DFT results

Cu2CdSnSe2S2 (Fmm2), Cd vacancy / r2SCAN with HSE06 band edges / (0/-1) acceptor level above the valence band 0.09 eV / (0/-1) acceptor level below the conduction band 0.77 eV / (-1/-2) double acceptor level above the valence band 0.20 eV / (-1/-2) double acceptor level below the conduction band 0.66 eV
La6SiAs2Te3 (C2/m) / r2SCAN+rVV10 / La 5d projected DOS at the Fermi level (states/eV per La atom) 0.60 / La 4f projected DOS at the Fermi level (states/eV per La atom) 0.077 / Si 3p projected DOS at the Fermi level (states/eV per Si atom) 0.12 / As 4s projected DOS at the Fermi level (states/eV per As atom) 0.002 / As 4p projected DOS at the Fermi level (states/eV per As atom) 0.059 / Te 5s projected DOS at the Fermi level (states/eV per Te atom) 0.002